DFT results

According to hybrid DFT (HSE06), LiZn<sub>2</sub>ScO<sub>4</sub> (Aem2) has a conventional cell volume of 388.9 Å³ and a number of formula units Z of 4.
At the DFT (r2SCAN) level, rock-salt LiCl shows a volume of the conventional unit cell of 133.6 Å³ and a number of formula units Z of 4.
According to DFT (PBE), ordered AlIn<sub>0.5</sub>Ga<sub>0.5</sub>O<sub>3</sub> (R3) has a unit cell volume (hexagonal axes, 30 atoms) of 300.3 Å³.
At the DFT (PBEsol) level, ordered Sr<sub>0.75</sub>Ca<sub>0.25</sub>O<sub>2</sub> (P2) shows a cell volume of 169.5 Å³ and a number of atoms in the cell of 12.